First-principles data

1. MnCo6Al5 (P-3m1): r2SCAN meta-GGA (remark: the magnetic order is undecided) magnetic moment 0.00 μB/formula unit
2. Sr4Cd3Si5 (P63/mmc): r2SCAN meta-GGA magnetic moment 0.00 μB per formula unit